| crystal | space group | system | theory | formation energy [eV/atom] |
|---|---|---|---|---|
| SrMo0.5Ru0.5O3 | Pm-3m | random alloy | r2SCAN+U | -2.39 |